CsNO3 [P31] was studied in r²SCAN+rVV10, where its cohesive energy equals 3.96 eV per atom.